Y2Pd3Ag4 in C2/m
functional: r²SCAN
closest Pd–Ag contact distance: 2.82 Å
closest Y–Pd contact distance: 2.85 Å
d$_{NN}$(Ag–Ag): 2.87 Å

Ra2CdReO6 in Fm-3m
functional: r²SCAN
closest Re–O contact distance: 1.92 Å
closest Cd–O contact distance: 2.29 Å
closest Ra–O contact distance: 2.99 Å